DFT results

CuCo5 (P-6m2)
functional: MEAM (force field)
unit-cell volume (Z = 1): 67.33 Å³

Au3Mo4O12 (Im-3)
functional: SevenNet-0 (machine-learned potential)
unit-cell volume (Z = 2): 476.2 Å³
volume per atom: 12.53 Å³

Hg3Cd2S2Te3 (Imm2)
functional: PET-OMat-S (machine-learned potential)
conventional cell volume (20 atoms): 525.8 Å³

C14N2H6SeS (P1)
functional: rVV10
volume of the unit cell: 272.3 Å³
number of formula units Z: 1

Fe14CoAl (Cmmm)
functional: DFT-r2SCAN
unit cell volume: 375.0 Å³
number of formula units Z: 2
volume per atom: 11.72 Å³

AuPt4Ba (P-6m2)
functional: DFT-PBEsol
unit cell volume (Z = 1): 115.8 Å³
volume per atom: 19.30 Å³

Cu3Si (P63/mmc)
functional: WC
unit cell volume: 92.76 Å³
number of atoms in the cell: 8

Pt3MoP5 (Pca2_1)
functional: r2SCAN+rVV10
conventional cell volume (72 atoms): 1110 Å³

Sr3Zr2TiO9 (Cmmm)
functional: MACE-MPA-0 (machine-learned potential)
unit cell volume: 419.8 Å³
number of atoms in the cell: 30

AgPtMg2 (Fm-3m)
functional: WC
cell volume V: 263.9 Å³
number of atoms in the cell: 16
volume per atom: 16.50 Å³

Sn (Fm-3m)
functional: LAK
cell volume (4 atoms): 118.8 Å³

GaNaS2 (I-42d)
functional: DFT-PBEsol
unit-cell volume: 359.8 Å³
number of formula units Z: 4
volume per atom: 22.49 Å³

ScBS2O (Cc)
functional: DFT-PBE
unit-cell volume (20 atoms): 301.0 Å³

ScV2CrN (P4/mmm)
functional: DFT-r2SCAN
remark: doubtful: the cells may be in different spin or electronic states, so their differences needn't come from the stated change
volume of the unit cell: 63.29 Å³
number of formula units Z: 1

MoErO4Br (P-1)
functional: DFT-r2SCAN
unit-cell volume (Z = 4): 486.6 Å³
volume per atom: 17.38 Å³

L21 AlTaCo2
functional: r2SCAN+rVV10
cell volume V: 206.1 Å³
number of atoms in the cell: 16

MnNi2O3 (Immm)
functional: PBE+U
conventional cell volume: 119.6 Å³
number of atoms in the cell: 12
volume per atom: 9.970 Å³

Ga4Te2SeS (P3m1)
functional: PET-MAD-S 1.6+D3(BJ) (machine-learned potential)
unit cell volume (8 atoms): 211.8 Å³
volume per atom: 26.47 Å³

AuZrGe2 (P4/nmm)
functional: DFT-HSE06
unit-cell volume (8 atoms): 144.1 Å³

Cd2Zn3Se2Te3 (Cm)
functional: DFT-PBEsol
cell volume V: 558.2 Å³
number of formula units Z: 2

CdSe (P6222)
functional: DFT-PBEsol
volume of the unit cell: 149.4 Å³
number of formula units Z: 3

TcCoO3 (R3)
functional: DFT-r2SCAN
unit cell volume (hexagonal axes, 60 atoms): 636.6 Å³

Al2La3 (Immm)
functional: DFT-HSE06
cell volume: 294.0 Å³
number of formula units Z: 2

RuMo7 (P2/m)
functional: PET-OMat-S (machine-learned potential)
unit cell volume (Z = 1): 124.5 Å³